compound  space group  theory  remark  result
rock-salt ZrC  Fm-3m  r²SCAN  -  cell volume 104.6 Å³; number of formula units Z 4; volume per atom 13.07 Å³
Y2ScNi2Bi5  I-4m2  r2SCAN+rVV10  -  cell volume (20 atoms) 492.8 Å³
CsCuO  Imma  r2SCAN+rVV10  -  cell volume (Z = 4) 356.0 Å³
Ca2MgPt4Al3  P-4m2  r²SCAN  -  cell volume (Z = 1) 188.5 Å³; volume per atom 18.85 Å³
MgHg3S3Se  R3m  PET-OMAD-S (machine-learned potential)  -  cell volume (hexagonal axes, 24 atoms) 609.8 Å³
LiMnIrO6  P312  r²SCAN  doubtful  cell volume (Z = 1) 95.15 Å³
Bi2O2Te  C2/m  r2SCAN+D4  -  cell volume 200.9 Å³; number of atoms in the cell 10; volume per atom 20.09 Å³
La3CuGe3  Imm2  MACE-MPA-0 (machine-learned potential)  -  cell volume (14 atoms) 351.2 Å³
YCsO2  P63/mmc  r²SCAN  -  cell volume (8 atoms) 165.7 Å³
tetragonal HfO2  -  GGA-PBE  -  cell volume (6 atoms) 67.97 Å³
Ga2AlPSb2  I-4m2  r2SCAN0  -  cell volume (Z = 2) 305.6 Å³
CSi3  R3m  Tersoff (force field)  -  cell volume (hexagonal axes, Z = 3) 173.1 Å³
Na3Mg2NbO6  C2/m  r²SCAN  -  cell volume 261.8 Å³; number of atoms in the cell 24
In8As7P  F-43m  HSE06+D3  -  cell volume 1727 Å³; number of atoms in the cell 64
KNaBeGeCl6  R3  PET-MAD-S 1.6+D3(BJ) (machine-learned potential)  -  cell volume (hexagonal axes, Z = 3) 814.3 Å³
chalcopyrite ZnSnAs2  -  LDA  -  cell volume (Z = 4) 392.9 Å³; volume per atom 24.56 Å³
Hf2N2S  Immm  LDA  -  cell volume 158.9 Å³; number of atoms in the cell 10
In2Ga2BAs5  C2  GGA-PBEsol  doubtful: it relaxed to a cell whose proportions differ from the given one's by over 8%  cell volume 912.5 Å³; number of atoms in the cell 40; volume per atom 22.81 Å³
Sn2GeSeTe2  P3m1  MACE-MPA-0 (machine-learned potential)  -  cell volume 180.6 Å³; number of atoms in the cell 6
CuAu-ordered Ga2AsSb  P-4m2  revPBE+D3(BJ)  -  cell volume 101.9 Å³; number of formula units Z 1
ZnCdSn3O8  Cm  PET-MAD-S 1.6 (machine-learned potential)  -  cell volume (26 atoms) 339.2 Å³; volume per atom 13.05 Å³
PbAl2  Immm  PET-MAD-S 1.6 (machine-learned potential)  -  cell volume (6 atoms) 130.4 Å³
CoNi3Cu2  P3m1  EAM (force field)  -  cell volume (Z = 1) 67.47 Å³; volume per atom 11.24 Å³
MoGeSi  Fmm2  r2SCAN+rVV10  -  cell volume 507.7 Å³; number of atoms in the cell 36
NbGeB  Cmcm  r2SCAN+rVV10  -  cell volume (12 atoms) 149.8 Å³
La2Co2Si2I  P-4m2  r²SCAN  -  cell volume 166.7 Å³; number of atoms in the cell 7
HfRu2Ge  Fm-3m  GGA-PBEsol  -  cell volume (16 atoms) 236.2 Å³
NiCu2In6  P-3m1  r²SCAN  -  cell volume (Z = 1) 182.7 Å³
W2Mo2Se7Te  P3m1  PET-MAD-S 1.6+D3(BJ) (machine-learned potential)  -  cell volume (12 atoms) 255.5 Å³
Sc8AsP3S4  R-3m  GGA-PBEsol  -  cell volume (hexagonal axes) 855.9 Å³; number of formula units Z 3
MgZnAl8Hf2N12  Cm  GGA-PBEsol  -  cell volume 547.1 Å³; number of formula units Z 2
Ba2SnZrO6  P4/mmm  GGA-PBEsol  -  cell volume 142.9 Å³; number of atoms in the cell 10